compound	symmetry	system	theory	remark	result
quartz-type aluminum orthoarsenate	-	Cl on the O site (ClO), Wyckoff 6c, x = 0.12, y = 0.71, z = 0.79, in the chemical potential limit that most favors the defect	r²SCAN with HSE06 band edges	-	defect formation energy ΔH$_{D}$,q (q = +1, E$_{F}$ = E$_{V}$) -1.41 eV; defect formation energy ΔH$_{D}$,q (q = 0, E$_{F}$ = E$_{V}$) 2.96 eV; defect formation energy ΔH$_{D}$,q (q = -1, E$_{F}$ = E$_{V}$) 6.99 eV
monoclinic germanium monophosphide	-	P-site vacancy (VP), Wyckoff position 4i (0.34, 0, 0.95), at the chemical potential limit that most favours the defect	r²SCAN+rVV10 with HSE06 band edges	further charges may be stable	defect formation energy ΔH$_{D}$,q (q = +1, E$_{F}$ = E$_{V}$) 1.99 eV; defect formation energy ΔH$_{D}$,q (q = 0, E$_{F}$ = E$_{V}$) 1.85 eV; defect formation energy ΔH$_{D}$,q (q = -1, E$_{F}$ = E$_{V}$) 2.13 eV; defect formation energy ΔH$_{D}$,q (q = -2, E$_{F}$ = E$_{V}$) 3.03 eV; defect formation energy ΔH$_{D}$,q (q = -3, E$_{F}$ = E$_{V}$) 4.17 eV
SiSeS	C2/m	Mn on Si's site, in the growth that favours it most	r²SCAN+rVV10 with HSE06 band edges	-	defect formation energy ΔH$_{D}$,q (q = +1, E$_{F}$ = E$_{V}$) 1.61 eV; defect formation energy ΔH$_{D}$,q (q = 0, E$_{F}$ = E$_{V}$) 1.38 eV; defect formation energy ΔH$_{D}$,q (q = -1, E$_{F}$ = E$_{V}$) 2.82 eV; defect formation energy ΔH$_{D}$,q (q = -2, E$_{F}$ = E$_{V}$) 5.45 eV
Mg2TaN3	C2/m	Ta on Mg's site, site 2d at 0 0.5 0.5, in the growth that favours it most	r²SCAN with HSE06 band edges	further charges may be stable	defect formation energy ΔH$_{D}$,q (q = +3, E$_{F}$ = E$_{V}$) -5.06 eV; defect formation energy ΔH$_{D}$,q (q = +2, E$_{F}$ = E$_{V}$) -2.95 eV
chalcopyrite copper indium disulfide	I$\bar{4}$2d	interstitial In (In$_\text{i}$), at the allowed chemical potentials that minimize its formation energy	r²SCAN with HSE06 band edges	-	defect formation energy ΔH$_{D}$,q (q = +2, E$_{F}$ = E$_{V}$) 1.66 eV; defect formation energy ΔH$_{D}$,q (q = +1, E$_{F}$ = E$_{V}$) 2.40 eV; defect formation energy ΔH$_{D}$,q (q = 0, E$_{F}$ = E$_{V}$) 3.58 eV
Ag2HgGeS4	Pc	F on S's site, site 2a at 0.37 0.33 0.27, in the growth that favours it most	r²SCAN with HSE06 band edges	-	defect formation energy ΔH$_{D}$,q (q = +1, E$_{F}$ = E$_{V}$) -0.36 eV; defect formation energy ΔH$_{D}$,q (q = 0, E$_{F}$ = E$_{V}$) 1.16 eV; defect formation energy ΔH$_{D}$,q (q = -1, E$_{F}$ = E$_{V}$) 2.69 eV; defect formation energy ΔH$_{D}$,q (q = -2, E$_{F}$ = E$_{V}$) 4.33 eV; defect formation energy ΔH$_{D}$,q (q = -3, E$_{F}$ = E$_{V}$) 6.41 eV
Y$_{2}$SrSi$_{3}$O$_{10}$	P$\bar{1}$	Si-site vacancy (VSi), Wyckoff position 2i (0.17, 0.23, 0.04), at the chemical potential limit that most favours the defect	r²SCAN with HSE06 band edges	further charges may be stable	defect formation energy ΔH$_{D}$,q (q = -2, E$_{F}$ = E$_{V}$) 10.44 eV; defect formation energy ΔH$_{D}$,q (q = -4, E$_{F}$ = E$_{V}$) 17.72 eV
lithium calcium germanate	I$\bar{4}$2m	Na on the Ca site (NaCa), at the allowed chemical potentials that minimize its formation energy	r²SCAN with HSE06 band edges	further charges may be stable	defect formation energy ΔH$_{D}$,q (q = +1, E$_{F}$ = E$_{V}$) 1.94 eV; defect formation energy ΔH$_{D}$,q (q = 0, E$_{F}$ = E$_{V}$) 1.54 eV; defect formation energy ΔH$_{D}$,q (q = -1, E$_{F}$ = E$_{V}$) 2.76 eV
Ag2SnGeS4	Pmn21	Ag on Sn's site, in the growth that favours it most	r²SCAN with HSE06 band edges	-	defect formation energy ΔH$_{D}$,q (q = 0, E$_{F}$ = E$_{V}$) 1.08 eV; defect formation energy ΔH$_{D}$,q (q = -1, E$_{F}$ = E$_{V}$) 1.16 eV; defect formation energy ΔH$_{D}$,q (q = -2, E$_{F}$ = E$_{V}$) 3.31 eV; defect formation energy ΔH$_{D}$,q (q = -3, E$_{F}$ = E$_{V}$) 4.91 eV
SrSeO3	P21/m	F on O's site, site 2e at 0.83 0.25 0.89, in the growth that favours it most	r²SCAN with HSE06 band edges	-	defect formation energy ΔH$_{D}$,q (q = +1, E$_{F}$ = E$_{V}$) -1.00 eV; defect formation energy ΔH$_{D}$,q (q = 0, E$_{F}$ = E$_{V}$) 1.70 eV; defect formation energy ΔH$_{D}$,q (q = -1, E$_{F}$ = E$_{V}$) 4.61 eV
AlCuTeS	Cc	F on the Te site (FTe), at the allowed chemical potentials that minimize its formation energy	r²SCAN with HSE06 band edges	-	defect formation energy ΔH$_{D}$,q (q = +1, E$_{F}$ = E$_{V}$) 1.08 eV; defect formation energy ΔH$_{D}$,q (q = 0, E$_{F}$ = E$_{V}$) 2.74 eV; defect formation energy ΔH$_{D}$,q (q = -1, E$_{F}$ = E$_{V}$) 4.10 eV
AlCdSbS	R3m	F on the S site (FS), at the allowed chemical potentials that minimize its formation energy	r²SCAN+rVV10 with HSE06 band edges	-	defect formation energy ΔH$_{D}$,q (q = +1, E$_{F}$ = E$_{V}$) 1.19 eV; defect formation energy ΔH$_{D}$,q (q = -1, E$_{F}$ = E$_{V}$) 2.72 eV